* Li2Hg2In (P4/mbm): r²SCAN calculated VBM–CBM gap 0.00 eV
* Sc2Ba2O5 (No. 55), external pressure of 4 GPa: RS-DDH onset of the high-absorption region (α ≥ 10/μm) 6.132 eV, reflectance at 589 nm 10.61 %, refractive index n (λ = 589 nm) 1.966, extinction coefficient κ (λ = 589 nm) 0.000, refractive index n (λ = 193 nm) 2.530, extinction coefficient κ (λ = 193 nm) 0.205
* C12H12Cu3N8 (No. 2): r2SCAN+rVV10 slope of Eg versus pressure -64.6 meV/GPa, calculated V(dE_g/dV) 1.00 eV, calculated rate of change of the minimum vertical gap with the natural logarithm of volume 1.15 eV, bulk modulus under hydrostatic loading 15.5 GPa
* Pd4H3 (No. 65): GGA-PBEsol modulus of rigidity (G) 53 GPa, Young's modulus E 145 GPa